r²SCAN run on orthorhombic Ca4IrSn8 [Pmm2] finished: distance to the convex hull = 115 meV per atom, atomization energy per atom = 3.65 eV per atom, density of states at the Fermi level = 0.51 per eV per atom, unrenormalised electronic heat capacity coefficient = 15.6 mJ/(mol K²), density ρ = 6.22 g/cm^3, ΔHf (incl. SOC) = -0.456 eV per atom
r²SCAN run on Mg4ZrAu5 [P4/mmm] finished: distance to the convex hull = 18 meV per atom, atomization energy per atom = 3.57 eV per atom, density of states at the Fermi level = 0.33 per eV per atom, unrenormalised electronic heat capacity coefficient = 7.8 mJ/(mol K²), density ρ = 10.85 g/cm^3, ΔHf (incl. SOC) = -0.617 eV per atom